We ran r2SCAN meta-GGA on RuNi3Y2Si4 in No. 115 and found that its nearest neighbours (Ni–Si) is 2.31 Å, its nearest neighbours (Ru–Si) is 2.36 Å and its nearest neighbours (Y–Ni) is 3.01 Å.
When ZrGeTeSe3 in No. 36 is calculated with r²SCAN+rVV10, the nearest neighbours (Se–Se) is 2.36 Å, the nearest neighbours (Ge–Se) is 2.46 Å, the nearest neighbours (Ge–Te) is 2.64 Å and the nearest neighbours (Zr–Se) is 2.75 Å.
When PuNa2Rb2Se4 in No. 12 is calculated with r²SCAN+rVV10, the nearest neighbours (Na–Se) is 2.73 Å, the nearest neighbours (Pu–Se) is 2.86 Å and the nearest neighbours (Rb–Se) is 3.42 Å.
We ran r2SCAN meta-GGA on AlMgCa3 in No. 221 and found that its nearest neighbours (Ca–Al) is 3.28 Å, its nearest neighbours (Ca–Mg) is 3.46 Å and its nearest neighbours (Ca–Ca) is 3.57 Å.